Simulation summary

Formula & Space group & Case & Method & Result \\
\hline
Tl$_2$AuCl$_4$ & P4/mmm & - & r2SCAN+rVV10 & formation energy -0.87 eV/atom \\
Ta$_3$Pd$_2$ (101) & I4/mmm & terminated by a half layer of Ta, with Pd, Ta and Ta beneath & DFT (r2SCAN) & surface energy 2.72 J/m2 \\
Mg$_2$OSe & Pmmn & point defect H$_{i}$, in the growth that favours it most & r2SCAN with HSE06 band edges & formation energy with Fermi level in mid gap 2.41 eV \\
MgZn2S2Te & Imm2 & (010) surface, 10.2 Å film & DFT (r2SCAN) & surface energy 0.46 J/m2 \\
Cu$_2$AuIn$_2$ & P3m1 & - & PET-OMat-S (machine-learned potential) & lowest optical phonon at the zone centre (negative if imaginary) 51.37 cm⁻¹ \\
Li$_2$CuO$_2$ & Immm & at 600 K & DFT (r2SCAN) & median speed (heat carriers along the best direction) 3.3 km/s; median lifetime (heat carriers along the best direction) 2.8 ps \\
K$_2$CuCoF$_6$ & P4/mmm & - & hybrid DFT (HSE06) & calculated least direct gap 3.27 eV \\
LaFe$_6$Pt$_2$InSb$_{24}$ (3-1-24) & R-3 & no spin & DFT (r2SCAN) & surface energy 1.04 J/m2 \\